compound	space group	system	method	remark	result
CoFeLaO<sub>6</sub>Sr	Cm, #8	-	r²SCAN+U	-	bandgap pressure coefficient α<sub>P</sub> 19.2 meV/GPa; calculated V(dE_g/dV) -3.33 eV; log-log slope of magnetic moment versus volume 0.43; bulk modulus under hydrostatic loading 174 GPa
Ca<sub>2</sub>S<sub>4</sub>Sn	Pnma, #62	-	r²SCAN+rVV10	-	bulk modulus divided by modulus of rigidity 2.39; v<sub>l</sub> 4.85 km/s; shear sound velocity 2.51 km/s; average acoustic velocity 2.81 km/s; Debye characteristic temperature 281 K; κ<sub>ph</sub>,min 0.62 W m-1 K-1
VMoNbS6	Cm	sheet, 2 layers	r²SCAN+D3(BJ)	-	cleaving energy 0.5 J m-2
BBaF<sub>6</sub>Rb	P1, #1	-	r2SCAN	-	electron effective mass 0.62 m_e
Ba<sub>4</sub>Bi<sub>4</sub>Ti	P4<sub>2</sub>/nmc, #137	-	r²SCAN+rVV10	-	average volume per atom 42 Å^3/atom
As<sub>2</sub>La<sub>4</sub>PSb	P2/m, #10	-	r²SCAN+rVV10	-	optical absorption per unit volume of a small spherical particle in water between 400 and 700 nm 10 μm²/μm³; optical absorption per unit volume of a small spherical particle in water between 700 and 1350 nm 4.8 μm²/μm³
La2TeO6	P212121	at 300 K	r2SCAN	-	intragranular κ<sub>lat</sub> along the a axis (grain size 100 nm) 2.0 W m-1 K-1; b-axis κ<sub>ph</sub> within one 100 nm crystallite 2.1 W m-1 K-1; grain-interior phonon thermal conductivity parallel to c at 100 nm grain size 1.9 W m-1 K-1
Gd2W2O7	I41/a	-	r²SCAN+U	-	average vibrational frequency of the gadolinium atoms 123 cm-1; average vibrational frequency of the tungsten atoms 177 cm-1; average vibrational frequency of the oxygen atoms 427 cm-1
Ag<sub>2</sub>F<sub>2</sub>O<sub>6</sub>Se<sub>2</sub>Zr	Cmce, #64	interstitial H atom, in equilibrium with the host's decomposition products	r²SCAN with HSE06 band edges	-	E<sub>f</sub>(q = +1, E<sub>F</sub> = E<sub>VBM</sub>) -0.55 eV; E<sub>f</sub>(q = -1, E<sub>F</sub> = E<sub>VBM</sub>) 4.90 eV
Ag<sub>3</sub>AuSc<sub>4</sub>	P4/mmm, #123	-	r2SCAN	-	ε″ (interband, 0.5 eV) 70; ε″ (interband, 0.75 eV) 19; ε″ (interband, 1 eV) 7.9; ε″ (interband, 1.25 eV) 6.7; ε″ (interband, 1.5 eV) 7.1; ε″ (interband, 2 eV) 5.4
GdRh<sub>2</sub>Si<sub>2</sub>	I4/mmm, #139	-	r²SCANh	-	Debye characteristic temperature 464 K
B<sub>2</sub>Co<sub>3</sub>Ni	Fmm2, #42	-	SOGGA	-	calculated electronic band gap 0.0 eV
pyrite-type GeN<sub>2</sub>	Pa-3, #205	-	r2SCAN	-	average volume per atom 9 Å^3/atom
MgN<sub>4</sub>W<sub>2</sub>Zn	P-3m1, #164	-	r²SCAN shifted to the HSE06 gap	-	calculated energy difference ΔE (absorption onset minus band gap) 1.40 eV; threshold energy for direct absorption of 10 per micrometer 2.88 eV; absorption coefficient at 589 nm from direct transitions 0.00 per μm; ideal solar cell efficiency η (thickness L = 0.5 μm, direct absorption) 3.7 %
chalcopyrite cadmium tin arsenide	-	valence-band holes	r²SCAN+SOC	The undoped crystal's own electrons and holes change the coefficient by 10 μV/K or more up to 10¹⁹ per cm³ at 300 K, up to 10¹⁹ at 600 K and up to 10²⁰ at 900 K, and the second set's often at heavier doping and lower temperature too. Those values, of which some even have their sign reversed, hang on the gap, and on giving electrons and holes the same relaxation time. r2SCAN usually makes a gap too narrow. HSE06 gives these bands a gap of 0.25 eV	highest power factor normalised by the relaxation time at 300 K with a Seebeck coefficient of magnitude no less than 100 microvolts per K 5.9 ×10¹⁰ W/(m K² s); highest power factor normalised by the relaxation time at 600 K with a Seebeck coefficient of magnitude no less than 100 microvolts per K 27 ×10¹⁰ W/(m K² s)
Hf2FeAg	P4/mmm	-	r2SCAN	-	stiffness coefficient c<sub>11</sub> 194 GPa; stiffness coefficient c<sub>12</sub> 73.6 GPa; stiffness coefficient c<sub>13</sub> 111 GPa; stiffness coefficient c<sub>33</sub> 167 GPa; stiffness coefficient c<sub>44</sub> 51.0 GPa; stiffness coefficient c<sub>66</sub> 31.5 GPa